| compound | space group | system | theory | remark | result |
|---|---|---|---|---|---|
| rhombohedral B1 Pd6 Si1 Sr2 | R-3m | - | DFT (r2SCAN) | - | maximum ρλ over the transport axes 24.1 ×10⁻¹⁶ Ω m² |
| hexagonal antiperovskite Ba3SbN | P63/mmc | - | DFT (r2SCAN) | - | shear modulus G 13 GPa; Young modulus 34 GPa |
| rhombohedral Ge1 Ni1 O3 | R32 | R32 configuration, 88% heteroatomic pairs | r2SCAN+rVV10 | not the ground state | magnetic moment 0.40 μB per atom |
| HoOBr | Pmmn | - | r2SCAN+rVV10 | - | volumetric mass density 6.23 g/cm3; E_hull (compound itself excluded from the hull) 88 meV/atom |
| hafnium zirconium oxide (HfZrO4) | Pc | F_O-V_Hf, ordered alloy | PBE0 | F_O–v_Hf(+1) can rearrange into a lower defect; the host may rearrange around F_O–v_Hf(+1); the host may rearrange around F_O–v_Hf(0); F_O–v_Hf can rearrange into a lower defect | donor level (+/0) above E_v 1.53 eV |
| triclinic I2 O15 S4 | P1 | free carriers (electrons) | r2SCAN + spin-orbit coupling | - | maximum power factor divided by relaxation time at 300 K 21 ×10¹⁰ W/(m K² s); maximum power factor divided by relaxation time at 600 K 28 ×10¹⁰ W/(m K² s); maximum power factor divided by relaxation time at 900 K 32 ×10¹⁰ W/(m K² s) |
| tetragonal Sr-Au-Ga-Sn compound Sr2Au3GaSn4 | P-4m2 | - | DFT (r2SCAN) | - | 400–700 nm absorption cross section per volume of a sphere in water in the small-particle limit 16 μm²/μm³; 700–1350 nm absorption cross section per volume of a sphere in water in the small-particle limit 6.1 μm²/μm³ |
| tetragonal lanthanum cobalt antimonide (La5Co2Sb) | I4/mcm | - | DFT (r2SCAN) | - | density of states at the Fermi level with spin-orbit coupling 0.46 per eV per atom |
| monoclinic Br3 K4 N2 | C2/c | - | r2SCAN+rVV10 | - | formation energy -1.34 eV atom⁻¹ |
| orthorhombic As3 Ga1 In3 P1 | Pmm2 | - | PET-OMAD-S+D3(BJ) (machine-learned potential) | - | frequency of the highest optical mode at Γ in the computed cell 327.4 cm-1; ΔE_mix vs. Pmm2 In3GaP4 and Pmm2 In3GaAs4 3.889 meV/atom |
| tetragonal As2 Ca2 O1 Sr2 | I4/mmm | hole carriers | HSE06 + spin-orbit coupling | - | maximum power factor divided by relaxation time at 300 K 6.9 ×10¹⁰ W/(m K² s); maximum power factor divided by relaxation time at 600 K 17 ×10¹⁰ W/(m K² s); maximum power factor divided by relaxation time at 900 K 30 ×10¹⁰ W/(m K² s) |
| amorphous SiO2/largely crystalline HfO2 with a mixed oxide layer of 75% Ac and 25% Pm | - | - | DFT (r2SCAN) | a learned potential made the glass | V_t shift -0.536 V; thickness increment Δt 3.201 angstrom; formation energy per cation from the crystalline oxide -0.567 eV |
| monoclinic rubidium potassium manganese chloride (RbK2MnCl6) | P21/c | - | r2SCAN+U+rVV10 | - | minimum manganese–chlorine bond distance d_min 2.31 angstrom; minimum potassium–chlorine bond distance d_min 3.07 angstrom; minimum rubidium–chlorine bond distance d_min 3.17 angstrom |
| triclinic Ce4 Ga2 O4 S5 | P1 | - | DFT (r2SCAN) | - | maximum ρλ over the transport axes 207 ×10⁻¹⁶ Ω m²; degree of transport spin polarisation 100 % |
| tetragonal niobium vanadium oxide (Nb2VO3) | P4/mmm | - | DFT (r2SCAN) | - | theoretical E_g 0.00 eV |
| orthorhombic copper palladium platinum oxide (CuPdPt2O6) | Cmmm | - | r2SCAN+U | - | EFG V_zz (Cu) -22.5 ×10²¹ V/m²; quadrupole asymmetry parameter for copper 0.09; Cu quadrupolar coupling magnitude 120 MHz; highest Cu NQR frequency 59.9 MHz |